DFT results

| Crystal | Symmetry | Theory | Result |
|---|---|---|---|
| AuK₄Ni₆Si₂ | R3̄m | PBE | largest single-site spin moment (m_max) 0.000 μB |
| Al₂AsGaP₂ | I4̄m2 | HSE06@PBE | calculated min. direct gap 2.461 eV |